DFT results

compound & space group & method & result \\
\hline
Ni$_{2}$Pt$_{3}$Zn & P4/mmm, tetragonal & r²SCAN & elastic tensor component C$_{11}$ 352 GPa; elastic tensor component C$_{12}$ 112 GPa; elastic tensor component C$_{13}$ 179 GPa; elastic tensor component C$_{33}$ 270 GPa; elastic tensor component C$_{44}$ 106 GPa; elastic tensor component C$_{66}$ 71.8 GPa \\
CaScZn$_{2}$Ge$_{2}$ & P$\bar{3}$m1, trigonal & DFT-LDA & DOS near E$_{F}$ (about ±0.2 eV) 0.383 states/eV per atom \\